First-principles data

C4H6Cl2CuN2O2 in Pc, monoclinic by r2SCAN+rVV10 -> bulk elastic modulus 20 GPa
Mn2S3Se3V2 in Pm, monoclinic by MACE-MPA-0 (machine-learned potential) -> bulk elastic modulus 42 GPa
Hf2W2N3 in Imm2 by MACE-MPA-0 (machine-learned potential) -> bulk elastic modulus 261 GPa
CsCl-type CoHf by r2SCAN -> bulk elastic modulus 152 GPa
Cs2KRbS6 in Cm by r2SCAN -> bulk elastic modulus 16 GPa
GeVO4 in P-1 by r2SCAN+U -> bulk elastic modulus 249 GPa
InNi2Ta in Fm-3m, cubic by r2SCAN -> bulk elastic modulus 194 GPa
Ba4IrO7 in C2, monoclinic by r2SCAN -> bulk elastic modulus 80 GPa